Computed values

BaLaCuTe<sub>3</sub> [Cmcm] | r²SCAN+rVV10 shifted to the HSE06 gap | theoretical absorption onset relative to the band gap 0.55 eV | lowest photon energy with direct absorption coefficient α<sub>dir</sub> ≥ 10 μm⁻¹ 2.91 eV | α<sub>dir</sub>(589 nm) 2.5 per μm | ideal PCE at 0.5 μm absorber thickness (direct transitions only) 16.0 %
NaCuInBr<sub>6</sub> [C2] | r²SCAN+rVV10 shifted to the HSE06 gap | theoretical absorption onset relative to the band gap 0.06 eV | lowest photon energy with direct absorption coefficient α<sub>dir</sub> ≥ 10 μm⁻¹ 2.72 eV | α<sub>dir</sub>(589 nm) 7.3 per μm | ideal PCE at 0.5 μm absorber thickness (direct transitions only) 19.0 %
La<sub>4</sub>MgMo<sub>2</sub>O<sub>12</sub> [P-1] | r²SCAN+U shifted to the HSE06 gap | theoretical absorption onset relative to the band gap 0.27 eV | lowest photon energy with direct absorption coefficient α<sub>dir</sub> ≥ 10 μm⁻¹ 3.93 eV | α<sub>dir</sub>(589 nm) 0.22 per μm | ideal PCE at 0.5 μm absorber thickness (direct transitions only) 9.7 %
Cs2NbBrCl6 [P-1] | r²SCAN+rVV10 shifted to the HSE06 gap | theoretical absorption onset relative to the band gap 0.05 eV | lowest photon energy with direct absorption coefficient α<sub>dir</sub> ≥ 10 μm⁻¹ 1.69 eV | α<sub>dir</sub>(589 nm) 14 per μm | ideal PCE at 0.5 μm absorber thickness (direct transitions only) 21.7 %